{"compound": "PdPt2Pb7", "space_group": "Fmm2", "method": "PET-OMAD-S (machine-learned potential)", "unit cell volume (80 atoms) [Å³]": 1983}
{"compound": "C2N2Ti3V", "space_group": "Cm", "method": "PW91", "volume of the conventional unit cell (Z = 2) [Å³]": 154.8}
{"compound": "PaRb3S4", "space_group": "Cmmm", "method": "r2SCAN+rVV10", "unit cell volume [Å³]": 499.0, "number of formula units Z": 2, "volume per atom [Å³]": 31.19}
{"compound": "GeHfKNaO5", "space_group": "P2_1", "method": "r2SCAN+rVV10", "unit cell volume (Z = 2) [Å³]": 250.7}
{"compound": "Mg3Y3IrSi2", "space_group": "P-62m", "method": "optB86b-vdW", "unit cell volume (9 atoms) [Å³]": 188.2, "volume per atom [Å³]": 20.91}
{"compound": "In3NaP2Te2", "space_group": "P-4m2", "method": "HISS", "volume of the unit cell [Å³]": 246.7, "number of atoms in the cell": 8}
{"compound": "BiGa4In", "space_group": "P6/mmm", "method": "r²SCAN", "cell volume (6 atoms) [Å³]": 138.4}
{"compound": "AgNpPb2S5", "space_group": "Cmc2_1", "method": "r2SCAN+rVV10", "volume of the unit cell [Å³]": 870.8, "number of formula units Z": 4, "volume per atom [Å³]": 24.19}
{"compound": "ordered Mg0.5Zn0.25Cd0.25O", "space_group": "P-1", "method": "SevenNet-0 (machine-learned potential)", "unit-cell volume [Å³]": 173.2, "number of atoms in the cell": 16}
{"compound": "Ca2Ge2NiRh", "space_group": "P-4m2", "method": "PET-OMat-S (machine-learned potential)", "unit cell volume [Å³]": 119.6, "number of formula units Z": 1}
{"compound": "Al2SSe2", "space_group": "Cm", "method": "LAK", "cell volume V (Z = 2) [Å³]": 249.0}
{"compound": "Ge2SiSn5", "space_group": "Cmm2", "method": "GGA-PBEsol", "unit cell volume [Å³]": 501.9, "number of formula units Z": 2, "volume per atom [Å³]": 31.37}